First-principles data

With r²SCAN, we obtain for the (001) surface of LaCr2Si2C (P4/mmm) (ending in half a plane of La over Si) a WF of 2.16 eV.

With r²SCAN, we obtain for the 119Sn Mössbauer spectrum of Dy$_6$Ni$_2$Sn (Immm, #71) an average Mössbauer isomer shift (IS) referenced to CaSnO$_3$ or SnO$_2$ of 1.80 mm/s.

Calculations on Zn$_2$AlBiO$_6$ (R3, #146) (-3% biaxial strain in the (11-20) plane, other dimensions held) with r²SCAN yield an ε(0) of 13.4.

With r²SCAN, we obtain for Mg$_2$ZnAs$_2$ (P3m1, #156) a powder SHG coefficient of 15.2 pm/V, a d$_{max}$ for E(2ω) ∥ E(ω) of 28.7 pm/V and a Miller δ of 0.016 pm/V.